1. PrNdN$_2$ in R$\bar{3}$m, No. 166: r2SCAN+rVV10 (remark: 4f moments left out) net magnetic moment 0.00 μB per formula unit
2. Zr$_2$Pd$_2$In in P4/mbm, No. 127: r²SCAN magnetic moment 0.00 μB per formula unit
3. C16 Zr2Ni in I4/mcm: r2SCAN+rVV10 magnetic moment 0.00 μB per formula unit
4. PbReF$_6$ in R$\bar{3}$m, No. 166: DD-RSH-CAM (remark: another spin order may be lower) net moment m per formula unit 3.00 μB
5. LiMnVF7 in Cc: r2SCAN+U net magnetic moment 0.00 μB/formula unit
6. calcite-type nickel carbonate: HSEsol (remark: in its own antiferromagnetic order) M$_{tot}$ 0.00 μB per formula unit
7. La$_3$Co$_2$N$_6$ in I4/mmm, No. 139: PBEsol+SOC (remark: another spin order may be lower) magnetic moment per formula unit 2.18 μB
8. RuRhSb2 in P21: r²SCAN total magnetic moment 0.00 μB per formula unit
9. Th$_2$HfZr$_3$Se$_6$S$_6$ in Pm, No. 6: r2SCAN+rVV10 net magnetic moment 0.00 μB per formula unit
10. Sr$_2$VGaO$_5$ in Ima2, No. 46: PBE+U total magnetic moment per formula unit 0.00 μB
11. Br3Cl in Amm2: rev-vdW-DF2 magnetic moment per formula unit 0.00 μB
12. UAu$_2$ in P6/mmm, No. 191: r²SCAN total magnetic moment 0.00 μB/formula unit
13. ThRe2Si2 in Imma: r²SCAN magnetic moment per formula unit 0.00 μB
14. MgZnSe2 in P-4m2: r²SCAN magnetic moment 0.00 μB per formula unit
15. V2MnFe in P4/mmm: r²SCAN (remark: doubtful) total magnetic moment 0.77 μB per formula unit
16. BeAl$_2$O$_4$ (beryllium aluminate) in Pnma, No. 62: r2SCAN+U total spin moment 0.00 μB/formula unit
17. TaMoS in P4/nmm, No. 129: r²SCAN net magnetic moment 0.00 μB per formula unit
18. Rb2Sr2W3O12 in C2: r²SCAN total spin moment 0.00 μB/formula unit
19. LiNiF$_4$ in Cmmm, No. 65: r²SCAN (remark: other calculations of this phase find no net moment) net magnetic moment 1.00 μB per formula unit
20. FeIrO$_4$ in I4$_1$md, No. 109: r²SCAN total spin moment per formula unit 0.00 μB
21. V$_2$HfMoO$_8$ in Cmmm, No. 65: SCAN (remark: another spin order may be lower) total magnetic moment per formula unit 4.00 μB
22. ZrW$_2$Cr$_3$N$_6$ in P312, No. 149: GGA-PBEsol (remark: another spin order may be lower) magnetic moment 1.37 μB per formula unit
23. SrCuSF in P4/nmm, No. 129: r²SCAN total spin moment 0.00 μB/formula unit
24. Ruddlesden–Popper Sr$_3$Fe$_2$O$_5$F$_2$: PBE+U total spin moment per formula unit 0.00 μB